Q: What does an index that was given by hand give for Ga3Mn5 (Cmmm, no. 65) (gap: HSE06, wavelength: 248, period: 100, width: 30, height: 150) (remark: with an index that was given by hand)?
A: The wire-grid extinction ratio at 248 nm is 31.0 dB, the wire-grid transmittance at 248 nm is 45 %, the film's refractive index n at 248 nm is 2.17 and the film's extinction coefficient k at 248 nm is 2.06.

Q: What does Meep, on r²SCAN give for Tl2Pd3K (P6/mmm, no. 191)?
A: The wire-grid extinction ratio at 248 nm is 14.6 dB and the wire-grid transmittance at 248 nm is 39 %.

Task: estimate the Meep, on r²SCAN result for Al3B5 (R-3m).
Answer: wire-grid extinction ratio at 248 nm 28.0 dB and wire-grid transmittance at 248 nm 45 %

Q: What does Meep, on r²SCAN with the gap of HSE06 give for Ga4OSe5 (P3m1, no. 156)?
A: The wire-grid extinction ratio at 248 nm is 50.6 dB and the wire-grid transmittance at 248 nm is 41 %.

Q: What does Meep, on r²SCAN give for In5CdPm6 (Immm, no. 71)?
A: The wire-grid extinction ratio at 248 nm is 17.5 dB and the wire-grid transmittance at 248 nm is 41 %.